Calculated properties

Hf4ZnGeC2 (P-6m2) / r2SCAN / volume of the conventional unit cell 128.5 Å³ / number of formula units Z 1 / volume per atom 16.06 Å³
AlCo6Fe5 (P-3m1) / r2SCAN / volume of the conventional unit cell (12 atoms) 137.4 Å³
chalcopyrite SnCdP2 / HSEsol / volume of the conventional unit cell (Z = 4) 396.5 Å³
Cd2Na2PoO6 (C2/m) / r2SCAN / volume of the conventional unit cell (Z = 2) 313.1 Å³
WC-type VN (P-6m2) / r2SCAN / volume of the conventional unit cell (Z = 1) 16.96 Å³ / volume per atom 8.480 Å³
normal spinel Fe2ZnO4 / r2SCAN+U / volume of the conventional unit cell 603.1 Å³ / number of atoms in the cell 56 / volume per atom 10.77 Å³
VZr2Si2Ge (Cmmm) / PBEsol / volume of the conventional unit cell 193.4 Å³ / number of formula units Z 2
GaAl3P2As2 (Pm) / LDA / volume of the conventional unit cell (8 atoms) 168.7 Å³
GaAgSr2 (Amm2) / PBEsol / volume of the conventional unit cell (8 atoms) 241.8 Å³ / volume per atom 30.23 Å³
Nb2CP MAX phase / PET-OMAD-S (machine-learned potential) / volume of the conventional unit cell (Z = 2) 106.7 Å³ / volume per atom 13.34 Å³
pseudocubic Si3P4 (P-43m) / MACE-MPA-0 (machine-learned potential) / volume of the conventional unit cell (7 atoms) 132.4 Å³
ZnNa2O2 (Ibam) / r2SCAN / volume of the conventional unit cell 261.2 Å³ / number of formula units Z 4 / volume per atom 13.06 Å³